| Formula | Symmetry | Method | Valence split off energy [eV] | Valence spin splitting [meV] | Valence spin splitting coefficient α [eV Å] | Conduction spin splitting [meV] | Conduction spin splitting coefficient α [eV Å] |
|---|---|---|---|---|---|---|---|
| rubidium lithium gallium bromide (Rb2LiGaBr6) | Fm-3m, #225 | r2SCAN + SOC | 0.31 | 0.00 | 0.00 | 0.00 | 0.00 |